* AsBMo₇O₄₈Si₁₅ (P1): r2SCAN+U ΔHf -2.61 eV/atom
* MgGa2Te4 (I422): LDA ΔHf -0.31 eV/atom
* F₅HfKORb₂ (I4mm): r²SCAN ΔHf -3.36 eV/atom
* AgBaCuGeSn (Imm2): PBEsol ΔHf -0.35 eV/atom
* Ag2CdSiSSe3 (Cm): r²SCAN ΔHf -0.47 eV/atom
* FeLuO₃ orthoferrite: HSEsol ΔHf -2.80 eV/atom
* GeSi₂ (P6₃/mmc): rMS-RPBEl (remark: doubtful: it includes the strain energy of another functional's geometry) ΔHf 0.56 eV/atom
* arsenopyrite-type RhSb₂: r²SCAN ΔHf -0.51 eV/atom
* Li₂O₄Pd₃ (Immm): HSE06 ΔHf -1.01 eV/atom
* Hf₃Po₂ (I4/mmm): r2SCAN+rVV10 ΔHf -0.46 eV/atom
* Rb2NaMg2H7 (I4/mmm): r²SCAN ΔHf -0.30 eV/atom
* BiGa₂Nb₄Rh₄Sb (I4̄): r²SCAN ΔHf -0.52 eV/atom